| compound | space group | functional | result |
|---|---|---|---|
| MnWN2 | P63/mmc, #194 | SevenNet-0 (machine-learned potential) | unit cell volume 77.32 Å³; number of atoms in the cell 8 |
| PdCuSbSeS | Cmc21, #36 | r²SCAN | unit cell volume (Z = 4) 403.8 Å³ |
| RaRu2As2 | I4/mmm | r²SCAN | unit cell volume (Z = 2) 223.1 Å³ |
| BaLaScZrO6 | C2/m, #12 | r²SCAN | unit cell volume 560.8 Å³; number of atoms in the cell 40 |
| BiAlTe | Pnma | optB88-vdW | unit cell volume 393.2 Å³; number of atoms in the cell 12; volume per atom 32.77 Å³ |
| Nb2V2Si3 | C2/m, #12 | GGA-PBEsol | unit cell volume 200.0 Å³; number of formula units Z 2; volume per atom 14.28 Å³ |
| Rb2TiIr3O12 | R-3m, #166 | r²SCAN | unit cell volume (hexagonal axes, Z = 3) 779.2 Å³ |
| Ca3FeN3 | Cmcm | PET-OMat-S (machine-learned potential) | unit cell volume 431.1 Å³; number of formula units Z 4 |
| LuAlB2O6 | R-3, #148 | r²SCANh | unit cell volume (hexagonal axes, 30 atoms) 283.6 Å³ |
| NaBaHfBiO6 | P42/mmc, #131 | SevenNet-0 (machine-learned potential) | unit cell volume 296.2 Å³; number of atoms in the cell 20 |
| Ta3MoW4 | P4/mmm, #123 | GGA-PBEsol | unit cell volume 130.0 Å³; number of formula units Z 1 |
| GeSi3 | Imm2, #44 | GGA-PBEsol | unit cell volume 331.9 Å³; number of atoms in the cell 16 |